HSE06 + spin-orbit coupling gives electrons in the conduction band of AgSnF₅ (No. 15) a peak thermoelectric power factor per relaxation time at 300 K of 3.1 ×10¹⁰ W/(m K² s), a peak thermoelectric power factor per relaxation time at 600 K of 8.6 ×10¹⁰ W/(m K² s) and a peak thermoelectric power factor per relaxation time at 900 K of 15 ×10¹⁰ W/(m K² s).
r2SCAN + spin-orbit coupling gives positive charge carriers (holes) in Ag₂TiF₆ (No. 136) (remark: The holes are so heavy that they may hop rather than move in bands, which the calculation assumes) a peak thermoelectric power factor per relaxation time at 300 K of 8.1 ×10¹⁰ W/(m K² s), a peak thermoelectric power factor per relaxation time at 600 K of 9.1 ×10¹⁰ W/(m K² s) and a peak thermoelectric power factor per relaxation time at 900 K of 8.1 ×10¹⁰ W/(m K² s).
r2SCAN + spin-orbit coupling predicts that electrons in the conduction band of PMCA Cu₂ZnSnS₄ (remark: The undoped crystal's own electrons and holes change the coefficient by 10 μV/K or more up to 10¹⁸ per cm³ at 300 K, up to 10¹⁹ at 600 K and up to 10²⁰ at 900 K, and the second set's often at heavier doping and lower temperature too. Those values hang on the gap, and on giving electrons and holes the same relaxation time. r2SCAN usually makes a gap too narrow. HSE06 gives these bands a gap of 0.98 eV) has a peak thermoelectric power factor per relaxation time at 300 K of 2.9 ×10¹⁰ W/(m K² s), a peak thermoelectric power factor per relaxation time at 600 K of 8.9 ×10¹⁰ W/(m K² s) and a peak thermoelectric power factor per relaxation time at 900 K of 16 ×10¹⁰ W/(m K² s).
r2SCAN + spin-orbit coupling gives positive charge carriers (holes) in Ag₅PTe₂S₄ (No. 38) (remark: The undoped crystal's own electrons and holes change the coefficient by 10 μV/K or more up to 10²⁰ per cm³ at 300 K, up to 10²¹ at 600 K and up to 10²¹ at 900 K, and the second set's often at heavier doping and lower temperature too. Those values, of which some even have their sign reversed, hang on the overlap, and on giving electrons and holes the same relaxation time. r2SCAN can close a real gap. HSE06 gives these bands a gap of 0.16 eV) a peak thermoelectric power factor per relaxation time at 300 K of 42 ×10¹⁰ W/(m K² s), a peak thermoelectric power factor per relaxation time at 600 K of 59 ×10¹⁰ W/(m K² s) and a peak thermoelectric power factor per relaxation time at 900 K of 45 ×10¹⁰ W/(m K² s).
HSE06 + spin-orbit coupling gives electrons in the conduction band of Sr(OH)₂·H₂O (No. 26) a peak thermoelectric power factor per relaxation time at 300 K of 2.9 ×10¹⁰ W/(m K² s), a peak thermoelectric power factor per relaxation time at 600 K of 8.1 ×10¹⁰ W/(m K² s) and a peak thermoelectric power factor per relaxation time at 900 K of 15 ×10¹⁰ W/(m K² s).
HSE06 + spin-orbit coupling predicts that holes in YSc3O6 (P21/m) has a peak thermoelectric power factor per relaxation time at 300 K of 6.2 ×10¹⁰ W/(m K² s), a peak thermoelectric power factor per relaxation time at 600 K of 12 ×10¹⁰ W/(m K² s) and a peak thermoelectric power factor per relaxation time at 900 K of 14 ×10¹⁰ W/(m K² s).
HSE06 + spin-orbit coupling gives electrons in the conduction band of ordered CdSe₀.₅S₀.₅ (No. 122) a peak thermoelectric power factor per relaxation time at 300 K of 1.5 ×10¹⁰ W/(m K² s), a peak thermoelectric power factor per relaxation time at 600 K of 4.1 ×10¹⁰ W/(m K² s) and a peak thermoelectric power factor per relaxation time at 900 K of 7.4 ×10¹⁰ W/(m K² s).
r2SCAN + spin-orbit coupling predicts that holes in Ba2ZrSnO6 (Fm-3m) has a peak thermoelectric power factor per relaxation time at 300 K of 35 ×10¹⁰ W/(m K² s), a peak thermoelectric power factor per relaxation time at 600 K of 61 ×10¹⁰ W/(m K² s) and a peak thermoelectric power factor per relaxation time at 900 K of 73 ×10¹⁰ W/(m K² s).
HSE06 + spin-orbit coupling predicts that holes in BeZnSn2As4 (I-4) has a maximum power factor per unit relaxation time (PF/τ) for Seebeck magnitudes ≥ 100 μV/K at 300 K of 5.8 ×10¹⁰ W/(m K² s), a maximum power factor per unit relaxation time (PF/τ) for Seebeck magnitudes ≥ 100 μV/K at 600 K of 24 ×10¹⁰ W/(m K² s) and a maximum power factor per unit relaxation time (PF/τ) for Seebeck magnitudes ≥ 100 μV/K at 900 K of 55 ×10¹⁰ W/(m K² s).
HSE06 + spin-orbit coupling gives positive charge carriers (holes) in SrSiO₃ (No. 221) a peak thermoelectric power factor per relaxation time at 300 K of 29 ×10¹⁰ W/(m K² s), a peak thermoelectric power factor per relaxation time at 600 K of 67 ×10¹⁰ W/(m K² s) and a peak thermoelectric power factor per relaxation time at 900 K of 94 ×10¹⁰ W/(m K² s).
HSE06 + spin-orbit coupling predicts that holes in Cu3PO4 (P-3m1) has a peak thermoelectric power factor per relaxation time at 300 K of 23 ×10¹⁰ W/(m K² s), a peak thermoelectric power factor per relaxation time at 600 K of 33 ×10¹⁰ W/(m K² s) and a peak thermoelectric power factor per relaxation time at 900 K of 33 ×10¹⁰ W/(m K² s).
HSE06 + spin-orbit coupling predicts that positive charge carriers (holes) in Bi₃ScS₆ (No. 148) has a peak thermoelectric power factor per relaxation time at 300 K of 19 ×10¹⁰ W/(m K² s), a peak thermoelectric power factor per relaxation time at 600 K of 25 ×10¹⁰ W/(m K² s) and a peak thermoelectric power factor per relaxation time at 900 K of 28 ×10¹⁰ W/(m K² s).
r2SCAN + spin-orbit coupling gives positive charge carriers (holes) in ZnGeSe₂ (No. 156) a maximum power factor per unit relaxation time (PF/τ) for Seebeck magnitudes ≥ 100 μV/K at 300 K of 12 ×10¹⁰ W/(m K² s).
HSE06 + spin-orbit coupling predicts that electrons in the conduction band of Y₆TeO₁₂ (No. 148) has a peak thermoelectric power factor per relaxation time at 300 K of 3.5 ×10¹⁰ W/(m K² s), a peak thermoelectric power factor per relaxation time at 600 K of 9.1 ×10¹⁰ W/(m K² s) and a peak thermoelectric power factor per relaxation time at 900 K of 14 ×10¹⁰ W/(m K² s).
r2SCAN + spin-orbit coupling gives positive charge carriers (holes) in Cu₂BeSnTe₄ (No. 82) (remark: The undoped crystal's own electrons and holes change the coefficient by 10 μV/K or more up to 10¹⁸ per cm³ at 300 K, up to 10¹⁹ at 600 K and up to 10²⁰ at 900 K, and the second set's often at heavier doping and lower temperature too. Those values, of which some even have their sign reversed, hang on the gap, and on giving electrons and holes the same relaxation time. r2SCAN usually makes a gap too narrow. HSE06 gives these bands a gap of 0.57 eV) a maximum power factor per unit relaxation time (PF/τ) for Seebeck magnitudes ≥ 100 μV/K at 600 K of 18 ×10¹⁰ W/(m K² s) and a maximum power factor per unit relaxation time (PF/τ) for Seebeck magnitudes ≥ 100 μV/K at 900 K of 39 ×10¹⁰ W/(m K² s).
r2SCAN + spin-orbit coupling predicts that electrons in the conduction band of C54 RuAl₂ (remark: The undoped crystal's own electrons and holes change the coefficient by 10 μV/K or more up to 10¹⁹ per cm³ at 300 K, up to 10²⁰ at 600 K and up to 10²⁰ at 900 K, and the second set's often at heavier doping and lower temperature too. Those values, of which some even have their sign reversed, hang on the gap, and on giving electrons and holes the same relaxation time. HSE06 gives these bands a gap of 0.58 eV) has a maximum power factor per unit relaxation time (PF/τ) for Seebeck magnitudes ≥ 100 μV/K at 300 K of 13 ×10¹⁰ W/(m K² s).
HSE06 + spin-orbit coupling gives electrons in the conduction band of Na₂BeB₂O₅ (No. 15) a peak thermoelectric power factor per relaxation time at 300 K of 3.2 ×10¹⁰ W/(m K² s), a peak thermoelectric power factor per relaxation time at 600 K of 8.8 ×10¹⁰ W/(m K² s) and a peak thermoelectric power factor per relaxation time at 900 K of 16 ×10¹⁰ W/(m K² s).
r2SCAN + spin-orbit coupling gives electrons in the conduction band of RbLuSe₂ (No. 166) a peak thermoelectric power factor per relaxation time at 300 K of 12 ×10¹⁰ W/(m K² s), a peak thermoelectric power factor per relaxation time at 600 K of 34 ×10¹⁰ W/(m K² s) and a peak thermoelectric power factor per relaxation time at 900 K of 61 ×10¹⁰ W/(m K² s).
r2SCAN + spin-orbit coupling predicts that holes in Cu2InAlS4 (I-4) (remark: The undoped crystal's own electrons and holes change the coefficient by 10 μV/K or more up to 10¹⁸ per cm³ at 900 K, and the second set's often at heavier doping and lower temperature too. Those values hang on the gap, and on giving electrons and holes the same relaxation time. r2SCAN usually makes a gap too narrow. HSE06 gives these bands a gap of 2.06 eV) has a peak thermoelectric power factor per relaxation time at 300 K of 20 ×10¹⁰ W/(m K² s), a peak thermoelectric power factor per relaxation time at 600 K of 44 ×10¹⁰ W/(m K² s) and a peak thermoelectric power factor per relaxation time at 900 K of 56 ×10¹⁰ W/(m K² s).
HSE06 + spin-orbit coupling predicts that positive charge carriers (holes) in Zn₂SnGeN₄ (No. 31) has a maximum power factor per unit relaxation time (PF/τ) for Seebeck magnitudes ≥ 100 μV/K at 300 K of 5.7 ×10¹⁰ W/(m K² s).
r2SCAN + spin-orbit coupling predicts that holes in SrCd2P2 (P-3m1) has a maximum power factor per unit relaxation time (PF/τ) for Seebeck magnitudes ≥ 100 μV/K at 300 K of 9.8 ×10¹⁰ W/(m K² s).
HSE06 + spin-orbit coupling gives holes in Ge3(PO4)F3 (P1) a maximum power factor per unit relaxation time (PF/τ) for Seebeck magnitudes ≥ 100 μV/K at 300 K of 9.9 ×10¹⁰ W/(m K² s).
HSE06 + spin-orbit coupling gives positive charge carriers (holes) in TiO₂(B) (remark: The holes are so heavy that they may hop rather than move in bands, which the calculation assumes) a peak thermoelectric power factor per relaxation time at 300 K of 16 ×10¹⁰ W/(m K² s), a peak thermoelectric power factor per relaxation time at 600 K of 27 ×10¹⁰ W/(m K² s) and a peak thermoelectric power factor per relaxation time at 900 K of 29 ×10¹⁰ W/(m K² s).
r2SCAN + spin-orbit coupling predicts that positive charge carriers (holes) in ordered Ba₀.₈Sr₀.₂F₂ (No. 87) (remark: The holes are so heavy that they may hop rather than move in bands, which the calculation assumes) has a peak thermoelectric power factor per relaxation time at 300 K of 9.1 ×10¹⁰ W/(m K² s), a peak thermoelectric power factor per relaxation time at 600 K of 7.3 ×10¹⁰ W/(m K² s) and a peak thermoelectric power factor per relaxation time at 900 K of 6.9 ×10¹⁰ W/(m K² s).
HSE06 + spin-orbit coupling predicts that positive charge carriers (holes) in CuP₂ (No. 14) has a peak thermoelectric power factor per relaxation time at 300 K of 25 ×10¹⁰ W/(m K² s), a peak thermoelectric power factor per relaxation time at 600 K of 64 ×10¹⁰ W/(m K² s) and a peak thermoelectric power factor per relaxation time at 900 K of 91 ×10¹⁰ W/(m K² s).
r2SCAN + spin-orbit coupling predicts that electrons in the conduction band of K₃Ta(O₂)₄ (No. 121) has a peak thermoelectric power factor per relaxation time at 300 K of 11 ×10¹⁰ W/(m K² s), a peak thermoelectric power factor per relaxation time at 600 K of 21 ×10¹⁰ W/(m K² s) and a peak thermoelectric power factor per relaxation time at 900 K of 27 ×10¹⁰ W/(m K² s).
r2SCAN + spin-orbit coupling predicts that electrons in Ca3BN3 (P4/mmm) (remark: The undoped crystal's own electrons and holes change the coefficient by 10 μV/K or more up to 10¹⁸ per cm³ at 900 K, and the second set's often at heavier doping and lower temperature too. Those values hang on the gap, and on giving electrons and holes the same relaxation time. r2SCAN usually makes a gap too narrow. HSE06 gives these bands a gap of 1.32 eV) has a peak thermoelectric power factor per relaxation time at 300 K of 6.9 ×10¹⁰ W/(m K² s), a peak thermoelectric power factor per relaxation time at 600 K of 20 ×10¹⁰ W/(m K² s) and a peak thermoelectric power factor per relaxation time at 900 K of 34 ×10¹⁰ W/(m K² s).
r2SCAN + spin-orbit coupling gives electrons in the conduction band of Sr₅CaAl₂O₈F₂ (No. 42) a maximum power factor per unit relaxation time (PF/τ) for Seebeck magnitudes ≥ 100 μV/K at 300 K of 2.7 ×10¹⁰ W/(m K² s), a maximum power factor per unit relaxation time (PF/τ) for Seebeck magnitudes ≥ 100 μV/K at 600 K of 7.8 ×10¹⁰ W/(m K² s) and a maximum power factor per unit relaxation time (PF/τ) for Seebeck magnitudes ≥ 100 μV/K at 900 K of 20 ×10¹⁰ W/(m K² s).
r2SCAN + spin-orbit coupling gives electrons in the conduction band of BaAs₂P (No. 12) (remark: The undoped crystal's own electrons and holes change the coefficient by 10 μV/K or more up to 10¹⁸ per cm³ at 600 K and up to 10¹⁹ at 900 K, and the second set's often at heavier doping and lower temperature too. Those values hang on the gap, and on giving electrons and holes the same relaxation time. r2SCAN usually makes a gap too narrow. HSE06 gives these bands a gap of 0.91 eV) a maximum power factor per unit relaxation time (PF/τ) for Seebeck magnitudes ≥ 100 μV/K at 300 K of 4.7 ×10¹⁰ W/(m K² s), a maximum power factor per unit relaxation time (PF/τ) for Seebeck magnitudes ≥ 100 μV/K at 600 K of 14 ×10¹⁰ W/(m K² s) and a maximum power factor per unit relaxation time (PF/τ) for Seebeck magnitudes ≥ 100 μV/K at 900 K of 40 ×10¹⁰ W/(m K² s).
r2SCAN + spin-orbit coupling predicts that electrons in the conduction band of Na₂PtS₂ (No. 36) has a peak thermoelectric power factor per relaxation time at 300 K of 18 ×10¹⁰ W/(m K² s), a peak thermoelectric power factor per relaxation time at 600 K of 52 ×10¹⁰ W/(m K² s) and a peak thermoelectric power factor per relaxation time at 900 K of 86 ×10¹⁰ W/(m K² s).
r2SCAN + spin-orbit coupling predicts that positive charge carriers (holes) in Y₂HfO₅ (No. 63) has a peak thermoelectric power factor per relaxation time at 300 K of 13 ×10¹⁰ W/(m K² s).
HSE06 + spin-orbit coupling predicts that electrons in the conduction band of BaReH₉ (No. 194) has a peak thermoelectric power factor per relaxation time at 900 K of 34 ×10¹⁰ W/(m K² s).